Simulation summary

Formula & Space group & System & Method & Remark & Result \\
\hline
film of Ta(110) on TiB(210) & - & - & r2SCAN+rVV10 & - & work of separation 4.67 J/m²; work of adhesion (at most twice the metal's surface energy) 4.67 J/m²; contact angle 51 degrees; spacing 1.75 Å \\
gadolinium titanium tantalate & Pna21, no. 33 & temperature: 300 & r2SCAN+U & without scattering by spins & lattice thermal conductivity in its best direction at 300 K by the Boltzmann equation in r2SCAN+U 7.29 W/(m K); mean lattice thermal conductivity with one isotope of each element at 300 K by the Boltzmann equation in r2SCAN+U 5.72 W/(m K); lattice thermal conductivity along a at 300 K by the Boltzmann equation in r2SCAN+U 4.38 W/(m K); lattice thermal conductivity along b at 300 K by the Boltzmann equation in r2SCAN+U 5.28 W/(m K); lattice thermal conductivity along c at 300 K by the Boltzmann equation in r2SCAN+U 7.29 W/(m K) \\